Computed values

formula	symmetry	system	method	remark	result
Al$_2$Ca$_3$P$_4$	#15	P-on-Al antisite ($\mathrm{P_{Al}}$)	r2SCAN with HSE06 band edges	further charges may be stable	emission width at 300 K (electron capture at charge +2) 0.38 eV
cinnabar (mercury sulfide)	-	Ag dopant on a Hg site ($\mathrm{Ag_{Hg}}$)	HSE06 hybrid DFT	-	emission width at 300 K (electron capture at charge 0) 0.34 eV
Zn2SnSiP4	I-4	Sn vacancy	r2SCAN with HSE06 band edges	further charges may be stable	emission width at 300 K (electron capture at charge +1) 0.38 eV
Zn$_5$SeS$_4$	#119	S self-interstitial ($\mathrm{S_{i}}$)	r2SCAN with HSE06 band edges	-	emission width at 300 K (electron capture at charge +1) 0.37 eV
PdGeSeS2	C2/m	N on Se's site	r2SCAN+rVV10 with HSE06 band edges	-	emission width at 300 K (hole capture at charge -1) 0.35 eV
AlZn$_2$AgS$_4$	#121	Ni dopant on a Zn site ($\mathrm{Ni_{Zn}}$)	r2SCAN with HSE06 band edges	-	emission width at 300 K (hole capture at charge -1) 0.28 eV
CdZn3Se4	P-43m	F on Se's site	r2SCAN with HSE06 band edges	-	emission width at 300 K (hole capture at charge -1) 0.41 eV
alpha-quartz silica	#154	Al dopant on a Si site ($\mathrm{Al_{Si}}$)	DD-RSH-CAM	further charges may be stable	emission width at 300 K (electron capture at charge 0) 1.01 eV
tin(II) monofluorophosphate	#14	Pr dopant on a Sn site ($\mathrm{Pr_{Sn}}$)	r2SCAN+rVV10 with HSE06 band edges	-	emission width at 300 K (hole capture at charge 0) 0.68 eV
CuYSe$_2$	#10	Y-on-Cu antisite ($\mathrm{Y_{Cu}}$)	r2SCAN with HSE06 band edges	further charges may be stable	emission width at 300 K (hole capture at charge +1) 0.23 eV
PrNaO$_2$	#141	Mg dopant on a Pr site ($\mathrm{Mg_{Pr}}$)	r2SCAN with HSE06 band edges	further charges may be stable	emission width at 300 K (electron capture at charge 0) 0.58 eV
La3CoWO6S3	P63/m	N on O's site	r2SCAN with HSE06 band edges	further charges may be stable	emission width at 300 K (electron capture at charge 0) 0.36 eV
Ba$_3$Te$_2$O$_9$	#194	N dopant on an O site ($\mathrm{N_{O}}$), 6h position, fractional coordinates 0.86, 0.71, 0.25	r2SCAN with HSE06 band edges	-	emission width at 300 K (hole capture at charge -1) 0.64 eV
monoclinic GaTe	C2/m	Ga vacancy, site 4i at 0.26 0 0.7	r2SCAN+rVV10 with HSE06 band edges	-	emission width at 300 K (hole capture at charge -2) 0.25 eV
rhombohedral boron carbide	#166	vacancy on the C sublattice ($\mathrm{V_{C}}$), Wyckoff position 3a (0, 0, 0)	r2SCAN with HSE06 band edges	-	emission width at 300 K (hole capture at charge -1) 0.28 eV
SnTiO$_4$	#109	F dopant on an O site ($\mathrm{F_{O}}$), at (0, 0.2, 0.24) on the 8b Wyckoff position	r2SCAN with HSE06 band edges	further charges may be stable	emission width at 300 K (hole capture at charge 0) 0.63 eV
Al$_2$MgSiN$_4$	#121	C dopant on a N site ($\mathrm{C_{N}}$)	r2SCAN with HSE06 band edges	-	emission width at 300 K (hole capture at charge -1) 0.58 eV
cubic diamond (carbon)	-	Mg at an interstitial site ($\mathrm{Mg_{i}}$)	HSE06 hybrid DFT	further charges may be stable	emission width at 300 K (electron capture at charge +2) 0.72 eV
Lu4Hf3O12	P-1	interstitial Lu	r2SCAN with HSE06 band edges	further charges may be stable	emission width at 300 K (hole capture at charge +2) 0.57 eV
ZrNBr	R-3m	interstitial Br	r2SCAN+rVV10 with HSE06 band edges	-	emission width at 300 K (hole capture at charge -1) 0.34 eV
Sr5Ge2N6	C2/c	N vacancy, site 8f at 0.22 0.07 0.44	r2SCAN with HSE06 band edges	-	emission width at 300 K (electron capture at charge +2) 0.49 eV
baddeleyite-type TiO2	P21/c	interstitial H	r2SCAN with HSE06 band edges	further charges may be stable	emission width at 300 K (hole capture at charge 0) 0.46 eV
RbDyO2	R-3m	N on O's site	r2SCAN with HSE06 band edges	-	emission width at 300 K (electron capture at charge 0) 0.57 eV
yttrium orthovanadate	#141	Mo dopant on a vanadium site ($\mathrm{Mo_{V}}$)	r2SCAN with HSE06 band edges	further charges may be stable	emission width at 300 K (hole capture at charge 0) 0.73 eV